Computed values

Crystal, Symmetry, Method, Fermi-level density of states [per eV per atom]
Zr3C2As, P63/mmc, DFT-r2SCAN, 0.33
La2Pd2SnP, P-6m2, DFT-r2SCAN, 0.41
La2CuS4, #11, DFT-r2SCAN, 0.088
RhPd6Cu, #123, DFT-r2SCAN, 0.96
LaCo3Si2, #191, DFT-r2SCAN, 0.34
Rh2SnSi, #14, DFT-r2SCAN, 0.40
TaIr3, #194, DFT-r2SCAN, 0.33
CaPdAgSn, #216, DFT-r2SCAN, 0.38
Pt6Zn5Ge, #71, DFT-r2SCAN, 0.26
AgAu2Zn8, #71, DFT-r2SCAN, 0.22
La2Pd6BSb, R-3m, DFT-r2SCAN, 0.27
Sc6Ni2Rh, Immm, DFT-r2SCAN, 0.85
MnCoSi2, #123, DFT-r2SCAN, 0.15
Ba2Zn6Ge3, #189, DFT-r2SCAN, 0.23
Ba2YbCu3O7, #47, DFT-r2SCAN, 0.20
Ni2PdZn3, #123, DFT-r2SCAN, 0.31